First-principles data

cubic antiperovskite Ca3SiO | DFT (PBEsol) | unit cell volume 101.0 Å³ | number of atoms in the cell 5